TlIn2GaF6 (R-3) / r2SCAN / distance to the convex hull: 42 meV per atom / cohesion energy: 3.79 eV atom⁻¹ / theoretical density: 5.76 g/cm3 / formation energy per atom including spin-orbit coupling: -2.267 eV atom⁻¹
CsRb3K2Sb2 (P3m1) / r²SCAN+rVV10 / distance to the convex hull: 19 meV per atom / cohesion energy: 1.88 eV atom⁻¹ / theoretical density: 3.17 g/cm3 / formation energy per atom including spin-orbit coupling: -0.547 eV atom⁻¹
NaLi2TlI4 (I-42m) / r²SCAN+rVV10 / distance to the convex hull: 104 meV per atom / cohesion energy: 2.69 eV atom⁻¹ / theoretical density: 3.85 g/cm3 / formation energy per atom including spin-orbit coupling: -1.096 eV atom⁻¹
Be2H8LiNa3 (No. 164) / r2SCAN / distance to the convex hull: 8 meV per atom / cohesion energy: 2.54 eV atom⁻¹ / theoretical density: 1.24 g/cm3
Cl2LaO2U (No. 99) / r²SCAN+U / distance to the convex hull: 0.0 meV per atom / theoretical density: 6.90 g/cm3
Ce3NpRb4S8 (No. 166) / r²SCAN+rVV10 / distance to the convex hull: 0.0 meV per atom / cohesion energy: 4.95 eV atom⁻¹ / theoretical density: 4.44 g/cm3
Zn2SiO4 (Pnma) / r2SCAN / distance to the convex hull: 63 meV per atom / cohesion energy: 4.91 eV atom⁻¹ / theoretical density: 5.02 g/cm3; vs measured: Zn2SiO4 (willemite, R-3): density = 4 g/cm³ (specific gravity of mineral)
H4O8P2Sr (No. 1) / r²SCAN+rVV10 / distance to the convex hull: 0.0 meV per atom / cohesion energy: 4.87 eV atom⁻¹ / theoretical density: 2.97 g/cm3